Ni12SiAs3 in P4/mmm / r2SCAN meta-GGA / field gradient Vzz (Si) -0.60 ×10²¹ V/m² / field gradient's asymmetry (Si) 0.00
Zn2AuAg5 in Pbam, No. 55 / r2SCAN meta-GGA / field gradient Vzz (Zn) 0.78 ×10²¹ V/m² / field gradient's asymmetry (Zn) 0.05 / quadrupole coupling size (Zn) 2.30 MHz / highest NQR line (Zn) 0.689 MHz
CaZn2Sn2 in P21/m / r2SCAN meta-GGA / field gradient Vzz (Ca) 0.56 ×10²¹ V/m² / field gradient's asymmetry (Ca) 0.27 / quadrupole coupling size (Ca) 0.551 MHz / highest NQR line (Ca) 0.117 MHz
Tl4AlF7 in C2/m / r2SCAN+rVV10 / field gradient Vzz (Al) 2.51 ×10²¹ V/m² / field gradient's asymmetry (Al) 0.18 / quadrupole coupling size (Al) 8.91 MHz / highest NQR line (Al) 2.66 MHz
Y3ONS2 in C2/m, No. 12 / r2SCAN meta-GGA / field gradient Vzz (O) -1.41 ×10²¹ V/m² / field gradient's asymmetry (O) 0.89 / quadrupole coupling size (O) 0.875 MHz / highest NQR line (O) 0.236 MHz / field gradient Vzz (N) -1.73 ×10²¹ V/m² / field gradient's asymmetry (N) 0.33
Sc4CO2N in I4/mmm, No. 139 / r2SCAN meta-GGA / field gradient Vzz (C) -0.05 ×10²¹ V/m² / field gradient's asymmetry (C) 0.00 / field gradient Vzz (O) -1.45 ×10²¹ V/m² / field gradient's asymmetry (O) 0.00 / quadrupole coupling size (O) 0.895 MHz / highest NQR line (O) 0.268 MHz
KH2SCl in Pmma, No. 51 / r2SCAN+rVV10 / field gradient Vzz (K) 1.88 ×10²¹ V/m² / field gradient's asymmetry (K) 0.18 / quadrupole coupling size (K) 2.74 MHz / highest NQR line (K) 1.38 MHz / field gradient Vzz (H) 1.90 ×10²¹ V/m² / field gradient's asymmetry (H) 0.15
Rh4MgLa2As3 in P-4m2, No. 115 / r2SCAN meta-GGA / field gradient Vzz (La) 5.00 ×10²¹ V/m² / field gradient's asymmetry (La) 0.15 / quadrupole coupling size (La) 24.9 MHz / highest NQR line (La) 5.32 MHz / field gradient Vzz (Mg) -0.24 ×10²¹ V/m² / field gradient's asymmetry (Mg) 0.00
RhCo4S8 in C2/m, No. 12 / r2SCAN meta-GGA / field gradient Vzz (Rh) -3.19 ×10²¹ V/m² / field gradient's asymmetry (Rh) 0.59
SnTiO4 in I-4m2, No. 119 / r2SCAN meta-GGA / field gradient Vzz (Ti) -0.51 ×10²¹ V/m² / field gradient's asymmetry (Ti) 0.00 / quadrupole coupling size (Ti) 3.06 MHz / highest NQR line (Ti) 0.657 MHz / field gradient Vzz (Sn) 5.69 ×10²¹ V/m² / field gradient's asymmetry (Sn) 0.00
GaCu2SrS4 in I-42m, No. 121 / r2SCAN meta-GGA / field gradient Vzz (Sr) -0.06 ×10²¹ V/m² / field gradient's asymmetry (Sr) 0.00 / quadrupole coupling size (Sr) 0.479 MHz / highest NQR line (Sr) 0.080 MHz / field gradient Vzz (Cu) 1.66 ×10²¹ V/m² / field gradient's asymmetry (Cu) 0.00
Pb2RaO2Te in P2_1/m, No. 11 / r2SCAN+rVV10 / field gradient Vzz (Ra) 10.5 ×10²¹ V/m² / field gradient's asymmetry (Ra) 0.21 / field gradient Vzz (O) 6.00 ×10²¹ V/m² / field gradient's asymmetry (O) 0.77 / quadrupole coupling size (O) 3.71 MHz / highest NQR line (O) 1.02 MHz
C14H10CdN6S2 in P-1, No. 2 / r2SCAN+rVV10 / field gradient Vzz (Cd) 9.42 ×10²¹ V/m² / field gradient's asymmetry (Cd) 0.30 / field gradient Vzz (S) 21.6 ×10²¹ V/m² / field gradient's asymmetry (S) 0.22 / quadrupole coupling size (S) 36.2 MHz / highest NQR line (S) 18.2 MHz
Fe4Ru8Ga3Ge in R-3m / r2SCAN meta-GGA / field gradient Vzz (Ge) -0.18 ×10²¹ V/m² / field gradient's asymmetry (Ge) 0.00 / quadrupole coupling size (Ge) 0.832 MHz / highest NQR line (Ge) 0.139 MHz
Ag3ScBa2Sb4 in P-4m2, No. 115 / r2SCAN+rVV10 / field gradient Vzz (Ba) 0.69 ×10²¹ V/m² / field gradient's asymmetry (Ba) 0.71 / quadrupole coupling size (Ba) 3.96 MHz / highest NQR line (Ba) 2.14 MHz / field gradient Vzz (Sc) -0.01 ×10²¹ V/m²
Hf6ZrAl in Amm2 / r2SCAN meta-GGA / field gradient Vzz (Zr) -1.60 ×10²¹ V/m² / field gradient's asymmetry (Zr) 0.23 / quadrupole coupling size (Zr) 6.81 MHz / highest NQR line (Zr) 2.02 MHz / field gradient Vzz (Al) -0.75 ×10²¹ V/m² / field gradient's asymmetry (Al) 0.17